formula, space group, method, high-frequency relative permittivity, refractive index (RI), Δn, reflectance R (hν < Eg), clamped-ion polarisability [Å³ per formula unit]
Cs2KVF6, R-3m, HSE06, 2.23, 1.49, 0.003, 0.039, 12.8